BeIn2Se4 (space group I-42m)
functional: r2SCAN+rVV10
root mean square atomic displacement (Be, ∥ c, 298 K): 0.110 Å
r.m.s. amplitude of thermal vibration of Be transverse to the c-axis at T = 298 K: 0.123 Å
root mean square atomic displacement (In, ∥ c, 298 K): 0.115 Å
r.m.s. amplitude of thermal vibration of In transverse to the c-axis at T = 298 K: 0.105 Å
root mean square atomic displacement (Se, ∥ c, 298 K): 0.105 Å
r.m.s. amplitude of thermal vibration of Se transverse to the c-axis at T = 298 K: 0.111 Å

Zr2TaB6 (space group P6/mmm)
functional: r2SCAN
formation energy: -0.94 eV atom⁻¹

CsFeCl4 (space group Pnma), neutral interstitial Li, cell size N_atoms = 24
functional: HSE06
calculated maximum gap around the Fermi energy: 2.216 eV
calculated gap between the highest occupied and lowest unoccupied levels: 0.121 eV
total magnetization of the cell: 19 Bohr magnetons
largest on-site spin moment: 3.894 Bohr magnetons

Zr3O3N2 (space group Cmcm), Dy-for-Zr substitution, 4c position, (x, y, z) = (0, 0.19, 0.25), growth chemical potentials minimizing the defect's E_form
functional: r2SCAN with HSE06 band edges
remark: further charges may be stable
defect formation energy ΔH_D,q (q = 0, E_F = E_V): 2.94 eV
defect formation energy ΔH_D,q (q = -1, E_F = E_V): 3.39 eV